According to HSE06 + spin-orbit coupling, valence-band holes in β-hafnium nitride bromide (R3̄m, no. 166) has a Seebeck coefficient at 600 K and a carrier concentration of 1e+18 cm⁻³ of 598 μV/K, a Seebeck coefficient at 600 K and a carrier concentration of 1e+19 cm⁻³ of 400 μV/K, a Seebeck coefficient at 600 K and a carrier concentration of 1e+20 cm⁻³ of 209 μV/K and a Seebeck coefficient at 600 K and a carrier concentration of 1e+21 cm⁻³ of 64 μV/K.